First-principles data

YMgScS4 in Imma, electrons by r2SCAN+SOC → S (600 K, doping 1e+18 cm⁻³) -532 uV/K, S (600 K, doping 1e+19 cm⁻³) -337 uV/K, S (600 K, doping 1e+20 cm⁻³) -171 uV/K, S (600 K, doping 1e+21 cm⁻³) -90 uV/K
BaAl<sub>4</sub>S<sub>7</sub> in Pmn2<sub>1</sub>, p-type carriers by HSE06+SOC → S (900 K, doping 1e+18 cm⁻³) 723 uV/K, S (900 K, doping 1e+19 cm⁻³) 525 uV/K, S (900 K, doping 1e+20 cm⁻³) 327 uV/K, S (900 K, doping 1e+21 cm⁻³) 138 uV/K
Ca<sub>2</sub>ZnN<sub>2</sub> in I4/mmm, N<sub>Zn</sub> center by r2SCAN with HSE06 band edges (remark: further charges may be stable) → (+1/+3) transition level below the conduction band 1.29 eV
high-temperature monoclinic CrI<sub>3</sub> by r2SCAN+U+rVV10 → specific isochoric heat capacity c<sub>v</sub> at T = 298 K 0.223 J/(g K)